DFT results

crystal  space group  theory  remark  K/μ  longitudinal sound velocity [km/s]  transverse elastic wave velocity vt [km/s]  mean acoustic wave velocity [km/s]  θD [K]  amorphous limit of the lattice thermal conductivity [W/m·K]
orthorhombic PtCuPSe2  #36  r2SCAN  -  2.57  4.65  2.35  2.64  297  0.74
monoclinic C7H14AgF3O3S4Si  #4  r²SCAN+rVV10  -  1.84  3.05  1.71  1.91  254  0.72
monoclinic Mg3FeAl12Si4O36B4  #6  r²SCAN+U  -  1.79  9.48  5.36  5.96  800  2.3
YPd2Cu2Ag  Imm2  r2SCAN  metallic, and in good metals electrons carry most of the heat  2.48  4.68  2.39  2.68  316  0.82